First-principles data

- CuAgBrI [R3m]: GGA-PBE (remark: doubtful) unit cell volume (hexagonal axes) 357.8 Å³, number of formula units Z 3
- TiTaSe4 [C2/m, monoclinic]: rev-vdW-DF2 unit cell volume (12 atoms) 260.6 Å³, volume per atom 21.71 Å³
- In8P7N [P3m1]: MACE-MPA-0+D3(BJ) (machine-learned potential) unit cell volume (Z = 1) 386.4 Å³
- vanadium(IV) oxide [Imma, orthorhombic]: r²SCAN unit cell volume 131.3 Å³, number of atoms in the cell 12
- TiPt2Al5 [P2/m, monoclinic]: rMS-RPBEl unit cell volume (Z = 1) 121.9 Å³
- triiron silicide [Fm-3m, cubic]: BLYP unit cell volume (16 atoms) 183.4 Å³
- tetragonal stannous oxide: LAK unit cell volume (4 atoms) 82.64 Å³
- tantalum monocarbide [P63mc, hexagonal]: GGA-PBE unit cell volume (Z = 8) 225.7 Å³, volume per atom 14.11 Å³
- SrMnHf2O6 [Pmc21, orthorhombic]: r2SCAN+U unit cell volume (Z = 2) 255.0 Å³
- MgBeF4 [C2/m, monoclinic]: r²SCAN unit cell volume (24 atoms) 363.8 Å³
- perovskite potassium tantalum oxide: PET-OMat-S (machine-learned potential) unit cell volume 65.29 Å³, number of formula units Z 1, volume per atom 13.06 Å³
- BiNi2AlO6 [R3]: r2SCAN+U+rVV10 unit cell volume (hexagonal axes) 314.4 Å³, number of atoms in the cell 30
- Ga2GeO5 [Pmmn, orthorhombic]: r2SCAN+U unit cell volume 169.9 Å³, number of formula units Z 2, volume per atom 10.62 Å³
- Hf2SnB [P63/mmc, hexagonal]: r²SCAN unit cell volume (Z = 2) 148.9 Å³
- IrAsTe [P213]: r²SCAN unit cell volume 238.8 Å³, number of atoms in the cell 12
- K2MgSiS4 [I-42m, tetragonal]: r2SCAN+D3(BJ)-ATM unit cell volume (16 atoms) 366.9 Å³
- InGa2Al3As6 [Pm, monoclinic]: MACE-MPA-0 (machine-learned potential) unit cell volume 293.2 Å³, number of atoms in the cell 12, volume per atom 24.43 Å³
- ZrSiO4 [F-43m]: rigid-ion Morse (force field) unit cell volume 585.0 Å³, number of formula units Z 4, volume per atom 24.38 Å³
- VPtGa [Cmcm, orthorhombic]: MACE-MPA-0 (machine-learned potential) unit cell volume 175.0 Å³, number of formula units Z 4
- Ge3Si2C3 [Fmm2, orthorhombic]: GGA-PBEsol unit cell volume (32 atoms) 429.3 Å³
- Ca3YTe4 [Cmmm]: r2SCAN+rVV10 unit cell volume (Z = 2) 493.6 Å³
- Mg5Pt6In [Immm, orthorhombic]: optPBE-vdW unit cell volume (24 atoms) 392.6 Å³
- RuSi2 [Fm-3m, cubic]: r²SCAN unit cell volume (12 atoms) 178.8 Å³
- Hf2VGe2 [P4/mbm, tetragonal]: HSE06 unit cell volume 171.4 Å³, number of atoms in the cell 10, volume per atom 17.14 Å³
- Ni2Al [Cmc21, orthorhombic]: MACE-MPA-0 (machine-learned potential) unit cell volume (Z = 4) 143.9 Å³
- MoW2Al [Imm2, orthorhombic]: EAM (force field) unit cell volume (8 atoms) 130.6 Å³
- Bi2TeSeBr2 [P3m1, trigonal]: r2SCAN+rVV10 unit cell volume (Z = 1) 200.0 Å³, volume per atom 33.34 Å³
- La2Rh2Au [P4/mbm]: GGA-PBEsol unit cell volume 214.5 Å³, number of atoms in the cell 10
- KPd3Bi2Te2 [P-3m1, trigonal]: r2SCAN+rVV10 unit cell volume (Z = 1) 206.3 Å³, volume per atom 25.79 Å³
- SrMo4Re2Se8 [P-1, triclinic]: r²SCAN unit cell volume (Z = 1) 324.3 Å³, volume per atom 21.62 Å³
- Tl2WCl4Br2 [C2/m, monoclinic]: GGA-PBEsol unit cell volume (18 atoms) 478.9 Å³
- LiYOS [P4/nmm, tetragonal]: r2SCAN+rVV10 unit cell volume (8 atoms) 124.0 Å³, volume per atom 15.50 Å³